First-principles data

Calculations on CsGa(SeO4)2 (space group P-3) with r2SCAN+rVV10 yield a cell volume V of 188.9 Å³, a number of atoms in the cell of 12 and a volume per atom of 15.74 Å³.
Calculations on AlV₅ (space group Cmmm) with hybrid DFT (HSE06) yield a unit-cell volume (12 atoms) of 161.0 Å³ and a volume per atom of 13.42 Å³.
With PET-OMat-S (machine-learned potential), we obtain for CuCoRu₂Ti₄ (space group Amm2) a conventional cell volume (16 atoms) of 228.4 Å³.
With DFT (PBEsol), we obtain for InScCs₂I₄Br₂ (space group P1̄) a unit cell volume (Z = 1) of 413.2 Å³.